Simulation summary

| crystal | symmetry | system | functional | E_vac − E_VBM [eV] |
|---|---|---|---|---|
| double perovskite YSr₂SbO₆ | - | (101̄) slab, O termination above O and O, from the bulk band edges | hybrid DFT (HSE06) | 7.11 |
| ScSbTe | Pnma | (010) slab, 8.1 Å slab | hybrid DFT (HSE06) | 4.87 |
| NaNbS2 | P63/mmc | (10-14) surface, ending in S over S, from the bulk band edges | hybrid DFT (HSE06) | 3.55 |
| NaH₂AsO₄·H₂O | P2₁/m | (101̄) slab, O termination above H and H, from the bulk band edges | r2SCAN+rVV10 | 8.12 |